First-principles data

Ag7CrF12 (space group R-3)
functional: r2SCAN+U
V$_{zz}$(Cr): -0.46 ×10²¹ V/m²
asymmetry parameter of the electric field gradient at Cr: 0.00
size of the Cr NMR quadrupolar coupling C$_{Q}$: 1.66 MHz
highest NQR transition frequency for Cr: 0.832 MHz

Ba$_{3}$IrZn (space group P2$_{1}$/m, monoclinic)
functional: r2SCAN+rVV10
Bader volume averaged over Ba sites: 38.0 Å³
Bader volume averaged over Ir sites: 38.3 Å³
Bader volume averaged over Zn sites: 37.8 Å³

Ca2Zn4AlSi3 (space group P-4m2)
functional: r²SCAN
bare plasma frequency ω$_{pl}$: 4.12 eV
square root of the mean-square Fermi velocity: 7.76 ×10⁵ m/s
product of electrical resistivity ρ and carrier mean free path λ: 26.1 ×10⁻¹⁶ Ω m²
minimum plasma energy ħω_p: 1.64 eV
maximum plasma energy ħω_p: 4.91 eV
product of bulk resistivity and mean free path (ρ$_{0λ}$) along the optimal axis: 19.0 ×10⁻¹⁶ Ω m²

ordered Hg$_{0.5}$Cd$_{0.5}$Te (space group Pmn2$_{1}$, orthorhombic)
functional: r2SCAN + SOC
remark: The undoped crystal's own electrons and holes change the coefficient by 10 μV/K or more up to 10¹⁸ per cm³ at 300 K, up to 10¹⁹ at 600 K and up to 10²⁰ at 900 K, and the second set's often at heavier doping and lower temperature too. Those values, of which some even have their sign reversed, hang on the gap, and on giving electrons and holes the same relaxation time. r2SCAN usually makes a gap too narrow. HSE06 gives these bands a gap of 0.45 eV
ratio of c-axis electrical conductivity to relaxation time at 300 K without doping: 0.082 ×10¹⁸ per Ω m s
ratio of c-axis electrical conductivity to relaxation time at 600 K without doping: 0.54 ×10¹⁸ per Ω m s
ratio of c-axis electrical conductivity to relaxation time at 900 K without doping: 1.3 ×10¹⁸ per Ω m s

KHClF (space group Ima2, orthorhombic)
functional: r²SCAN
electron DOS effective mass: 0.50 m₀
conduction band effective density of states N$_{c}$ at 300 K: 8.8e+18 cm^-3
E$_{CB2}$ − E$_{CB1}$: 2.20 eV
hole effective mass m$_{h}$*: 3.8 m₀
hole DOS effective mass: 8.1 m₀
effective valence band density of states (300 K): 5.8e+20 cm^-3

La$_{2}$Cu$_{2}$In (space group Cmmm, orthorhombic)
functional: r²SCAN
product of resistivity and electron mean free path along the least favourable axis: 21.2 ×10⁻¹⁶ Ω m²

CsPd$_{2}$Cl$_{5}$ (space group Pnma, orthorhombic)
functional: r2SCAN+rVV10
modulus of rigidity (G): 5.0 GPa
Young modulus: 13.8 GPa
Poisson coefficient: 0.37
density: 4.08 g/cc
bulk modulus: 17.3 GPa
universal elastic anisotropy index: 3.9

C$_{17}$H$_{14}$O$_{2}$ (space group Cc, monoclinic)
functional: r2SCAN + SOC
magnitude of the valence-band spin splitting: 0.00 meV
spin splitting Δ$_{CB}$: 0.00 meV